When the cubic CuI(110)/CuAlTe$_2$(110) heterointerface is calculated with r2SCAN+rVV10 with HSE06 band edges (remark: not checked against measurements), the VBO (CuI − CuAlTe$_2$) is -0.38 eV and the CBO (CuI − CuAlTe$_2$) is 0.07 eV.
We ran DFT-r2SCAN on keatite (SiO2) [P43212] and found that its ordinary refractive index is 1.511 and its refractive index n$_c$ (E ∥ c) is 1.502. Experiment gives SiO2 (quartz (low, trigonal), P3121) a refractive index of 1.5442 (single crystal, at 589 nm, in the basal plane). Experiment gives SiO2 (α-cristobalite) a refractive index of 1.484 (at 589 nm, along c, pure synthetic).
We ran DFT-r2SCAN on LaPt2In5 [Immm] and found that its width of the photon-energy range with hyperbolic dispersion is 0.00 eV and its average interband ε₂ between 800 and 2500 nm is 33.
We ran DFT-r2SCAN on pyrite-type O$_2$Rh and found that its plasma frequency is 2.42 eV, its rms electron group velocity at E$_F$ is 2.58 ×10⁵ m/s, its product of resistivity and mean free path is 23.2 ×10⁻¹⁶ Ω m² and its current spin polarization is -15 %.
We ran DFT-r2SCAN on AsGa$_2$In$_8$PSb$_8$ [C222, No. 21] and found that its volume per atom is 32.2 Å³ per atom.
When Fe2P5O15 [Pc] is calculated with r2SCAN+U shifted to the HSE06 gap, the refractive index n$_b$ at 589 nm is 1.67, the principal index of refraction at λ = 589 nm with vibration direction 36° from c is 1.70 and the refractive index n at 19° from [100] (λ = 589 nm) is 1.72.
We ran DFT-HSE06 on interstitial H in BaSi2O2N2 [Pbcn] and found that its trap level E$_t$ − E$_v$ (1−/1+) is 3.54 eV and its trap depth E$_c$ − E$_t$ (1−/1+) is 0.90 eV.
When C21H13CdNO4 [#2] is calculated with r2SCAN with spin–orbit coupling, the VB spin splitting is 0.00 meV, the spin-splitting parameter α of the valence band is 0.00 eV Å, the SOC-induced conduction-band spin splitting is 0.00 meV and the conduction-band spin-splitting coefficient α is 0.00 eV Å.
When MgCd3S4 [I-42m] is calculated with DFT-HSE06, the frequency of the highest optical mode at Γ in the computed cell is 335.9 cm⁻¹.
When CNb$_2$ [Pnma, No. 62] is calculated with DFT-r2SCAN, the elastic stiffness constant C$_{11}$ is 440 GPa, the elastic stiffness constant C$_{12}$ is 135 GPa, the elastic stiffness constant C$_{13}$ is 150 GPa, the elastic stiffness constant C$_{22}$ is 454 GPa, the elastic stiffness constant C$_{23}$ is 123 GPa and the elastic stiffness constant C$_{33}$ is 433 GPa.
When B$_6$Si [R$\bar{3}$m, No. 166] is calculated with DFT-r2SCAN, the B–B nearest-neighbor distance is 1.73 Å and the nearest-neighbour Si–B distance is 1.98 Å.
We ran rVV10 on Br$_2$PtSe [P2$_1$/m, No. 11] and found that its direction-averaged hole mass m$_h$ (harmonic mean) is 0.860 m0, its Hill shear modulus is 12.26 GPa, its VRH-averaged elastic modulus E is 31.86 GPa and its VRH Poisson's ratio is 0.299.
When CNbTi$_2$ [R$\bar{3}$m, No. 166] is calculated with DFT-r2SCAN, the ρλ along the worst axis is 10.8 ×10⁻¹⁶ Ω m².
When Pm-3m KMgF3(100) on P4/nmm BiOBr(001) is calculated with r2SCAN+rVV10, the interfacial work of separation is 0.321 J/m2, the d$_{min}$ (film–substrate) is 2.94 Å and the interface dipole is 0.516 eV.
When RbCdNpTe3 [P21/m] is calculated with r2SCAN+rVV10, the E above hull is 22 meV/atom, the cohesive energy is 3.54 eV atom⁻¹, the ρ is 5.98 g cm⁻³ and the spin-orbit-corrected formation energy per atom is -1.034 eV atom⁻¹.
When O-site C in delafossite AgAlO$_2$ [R$\bar{3}$m, No. 166] (chemical potential limit: equilibrium with host decomposition phases) is calculated with r2SCAN with HSE06 band edges, the formation energy in the +4 charge state with the Fermi level at the valence band maximum is 8.70 eV, the formation energy in the +3 charge state with the Fermi level at the valence band maximum is 9.18 eV, the formation energy in the +2 charge state with the Fermi level at the valence band maximum is 9.18 eV, the formation energy in the +1 charge state with the Fermi level at the valence band maximum is 8.68 eV, the formation energy in the 0 charge state with the Fermi level at the valence band maximum is 9.60 eV and the formation energy in the -1 charge state with the Fermi level at the valence band maximum is 11.92 eV.